Calculated properties

Compound & Space group & Theory & Result & experimental value \\
\hline
Ta2BSe2 & P-3m1 & optB86b-vdW & density 9.84 g/cc; electronic density of states at the Fermi level N(E_F) 0.377 per eV per atom & - \\
Nd3YTi4O14 & R-3m & r²SCAN & bulk elastic modulus 199 GPa & - \\
K2MgI4 & I4/mmm, no. 139 & r²SCAN & formation enthalpy -1.57 eV per atom & - \\
Sn4P3 & R-3m & r²SCAN & density 5.78 g/cc; crystal binding energy relative to isolated atoms 3.32 eV per atom; electronic density of states at the Fermi level N(E_F) 0.24 per eV per atom & density = 5.87 g/cm³ (As3Sn4 type, X-ray diffraction) \\